DFT results

Sc5P4Se (I4/m) by r2SCAN -> electronic density of states at the Fermi level N(EF) 0.20 per eV per atom
YAg3Al (P21/m) by r2SCAN -> electronic density of states at the Fermi level N(EF) 0.39 per eV per atom
CaLa2Mg (Immm) by r2SCAN -> electronic density of states at the Fermi level N(EF) 0.88 per eV per atom
YPdCuSn (F-43m) by r2SCAN -> electronic density of states at the Fermi level N(EF) 0.32 per eV per atom